First-principles data

Task: estimate the r2SCAN+rVV10 result for V$_\text{Ta}^{0}$ in TaS$_3$ (C2/m, No. 12) (site 4i at 0.15 0 0.45, Ta-rich).
Answer: formation enthalpy 5.12 eV

Q: What does TM give for a neutral Sc vacancy (12-fold site) in Sc4PtIn3 (P4/mmm) (32-atom cell, from the pure elements) (remark: doubtful: it includes the strain energy of another functional's geometry)?
A: The formation enthalpy is 1.74 eV.

Task: estimate the r2SCAN result for neutral vanadium on the Si site in VZr$_2$Si$_2$ (P4/mbm, No. 127) (30-atom cell, from the pure elements).
Answer: formation enthalpy 3.52 eV

Q: What does r2SCAN+rVV10 give for V$_\text{Te}^{0}$ in sulphotsumoite (Bi$_3$Te$_2$S) (site 2c at 0 0 0.35, Te-rich)?
A: The formation enthalpy is 1.74 eV.

Task: estimate the LDA result for a neutral Pb interstitial in Pb4Se3Te (Cmmm) (32-atom cell, from the pure elements) (remark: doubtful: it includes the strain energy of another functional's geometry).
Answer: formation enthalpy 1.44 eV

Task: estimate the MACE-MPA-0 (machine-learned potential) result for a neutral Mg vacancy in Ba2SrMgO (P4/mmm) (30-atom cell, from the pure elements).
Answer: formation enthalpy 0.50 eV

Task: estimate the r2SCAN result for V$_\text{W}^{0}$ in ε-W$_2$C (W-rich).
Answer: formation enthalpy 1.40 eV

Q: What does PBEsol give for a neutral Al vacancy (site 3 of 3) in La2Cu3ZnAl4 (P-4m2) (30-atom cell, from the pure elements)?
A: The formation enthalpy is 1.87 eV.

Task: estimate the r2SCAN result for V$_\text{Ir}^{0}$ (4-fold site) in Ir$_7$Y$_4$Ge$_6$ (Im$\bar{3}$m, No. 229) (34-atom cell, from the pure elements).
Answer: formation enthalpy 1.60 eV

Task: estimate the r2SCAN result for a neutral Hf vacancy in Hf4FeIr3 (I4/mmm) (Hf-rich) (remark: ends as Ir on Hf's site beside a vacancy of Ir).
Answer: formation enthalpy 2.37 eV

Q: What does PBEsol give for V$_\text{In}^{0}$ in AlInMg (I4mm, No. 107) (27-atom cell, from the pure elements) (remark: doubtful)?
A: The formation enthalpy is 0.66 eV.

Q: What does PBEsol give for Ge$_\text{i}^{0}$ in PdRh$_3$Sr$_2$Ge$_4$ (P$\bar{4}$m2, No. 115) (30-atom cell, from the pure elements)?
A: The formation enthalpy is 1.72 eV.